Simulation summary

SrMnSn [#129], using the BaMnSn cell parameters by HISS -> calculated bandgap 0.30 eV
La2Ni2SnSiAs2 [#99], -0.5% biaxial strain parallel to (001) by HSE06 -> calculated bandgap 0.00 eV
Ca2Ru2Ga [Immm] by r²SCAN -> calculated bandgap 0.00 eV
Fr2TlCuI6 [#225] by HSE06 -> calculated bandgap 0.00 eV